{"compound": "Ba8In8O19", "space_group": "Cm, monoclinic", "system": "O-site vacancy (V(O)), site 4b at 0.22 0.11 0.26", "method": "r²SCAN with HSE06 band edges", "remark": "further charges may be stable; Its formation energy is below zero at every Fermi level, so either the crystal takes up this defect in bulk, or a competing phase that would limit it isn't listed", "unpaired electrons (charge +2)": 0.00, "unpaired electrons (charge +1)": 1, "unpaired electrons (charge 0)": 0.00, "unpaired electrons (charge -2)": 0.00}
{"compound": "CsLiMgPo2", "space_group": "I-4m2, tetragonal", "method": "r²SCAN+rVV10", "hole mass (in the ab plane) [m_e]": 2.0, "hole mass (along c) [m_e]": 0.62}